Simulation summary

According to PET-OMat-S (machine-learned potential), Al3 Sn1 (Cmmm, no. 65) has a volume of the conventional unit cell (8 atoms) of 158.6 Å³ and a volume per atom of 19.82 Å³.
At the LDA level, In1 N3 Sc2 (Pmmm, no. 47) shows a unit cell volume (12 atoms) of 135.5 Å³.
At the PET-MAD-S 1.6+D3(BJ) (machine-learned potential) level, Br3 Ca2 Cl3 Cs2 (Pmm2, no. 25) shows a cell volume of 337.0 Å³ and a number of atoms in the cell of 10.
According to r²SCAN+rVV10, As1 Be2 P3 Sn2 (C2, no. 5) has a unit cell volume of 324.6 Å³ and a number of formula units Z of 2.
At the PBEsol level, Mn1 Rh2 Ta1 (P4/mmm, no. 123) shows a cell volume (Z = 1) of 55.58 Å³.
At the r2SCAN level, Ge3 Ir4 La2 Sc1 (P-4m2, no. 115) shows a volume of the conventional unit cell of 192.3 Å³ and a number of atoms in the cell of 10.
According to LDA, Hf1 N1 (P63/mmc, no. 194) has a unit-cell volume (4 atoms) of 44.49 Å³.
At the PET-OMat-S (machine-learned potential) level, Ge7Si (P3m1) shows a unit-cell volume of 187.3 Å³ and a number of atoms in the cell of 8.
At the PBEsol level, B20 NiSi shows a cell volume V (Z = 4) of 89.24 Å³ and a volume per atom of 11.15 Å³.
At the r²SCAN+rVV10 level, BaHoAgSe3 (Cmcm) shows a volume of the conventional unit cell of 633.6 Å³, a number of atoms in the cell of 24 and a volume per atom of 26.40 Å³.
At the r²SCAN+U level, Al1 Co2 In1 O6 (C2/m, no. 12) shows a conventional cell volume of 208.8 Å³ and a number of atoms in the cell of 20.
At the rVV10 level, Mo3 S4 Te4 W1 (P3m1, no. 156) shows a unit cell volume of 267.0 Å³, a number of atoms in the cell of 12 and a volume per atom of 22.25 Å³.
According to PBEsol, wurtzite SiGe (P63mc, no. 186) has a cell volume of 84.90 Å³ and a number of formula units Z of 2.
According to PBEsol, O5 Ru1 W1 (Amm2, no. 38) has a cell volume V of 178.2 Å³, a number of atoms in the cell of 14 and a volume per atom of 12.73 Å³.
According to r2SCAN, Cu1 Li3 (Pm-3m, no. 221) has a volume of the conventional unit cell of 59.84 Å³, a number of formula units Z of 1 and a volume per atom of 14.96 Å³.
According to PET-OMAD-S (machine-learned potential), Al3 Ga3 In1 P7 (Cm, no. 8) has a unit cell volume (Z = 2) of 586.5 Å³.
According to PBEsol, Bi1 Ga2 Sb1 (I-42d, no. 122) has a unit cell volume (16 atoms) of 480.7 Å³.
At the r²SCAN+U level, F2 Fe2 O5 Sr3 (I4/mmm, no. 139) shows a unit cell volume of 324.0 Å³, a number of formula units Z of 2 and a volume per atom of 13.50 Å³.
According to r2SCAN, As1 Cs1 O8 V2 (P-3, no. 147) has a unit cell volume (Z = 1) of 193.3 Å³.
At the r²SCAN+rVV10 level, Cu1 Fr1 Gd1 S3 (Cmcm, no. 63) shows a cell volume V of 649.2 Å³ and a number of formula units Z of 4.
At the r2SCAN level, S1 Se2 Si1 Y4 (P2/m, no. 10) shows a unit cell volume of 189.4 Å³ and a number of formula units Z of 1.
According to HSEsol, Cd8 Mg3 Pb1 Te12 (P1, no. 1) has a cell volume V of 832.3 Å³ and a number of formula units Z of 1.
At the PBE level, As1 Cu2 F1 (P-4m2, no. 115) shows a unit cell volume (4 atoms) of 63.45 Å³.
According to PBE, Cd1 Te2 Zn1 (P3m1, no. 156) has a unit cell volume (12 atoms) of 394.0 Å³.